Computed values

Within DFT (PBEsol), NbPt2 (Immm) is found to have a conventional cell volume of 93.23 Å³ and a number of formula units Z of 2.
Al3BAs2P2 (Cm) was studied in r2SCAN meta-GGA, where its conventional cell volume equals 309.0 Å³, its number of formula units Z equals 2 and its volume per atom equals 19.31 Å³.
orthorhombic Ru2CoAgAl6 (#38) was studied in HISS, where its conventional cell volume (20 atoms) equals 270.6 Å³.
Within r2SCAN meta-GGA, tetragonal TiNH (#129) is found to have a conventional cell volume (Z = 2) of 57.04 Å³.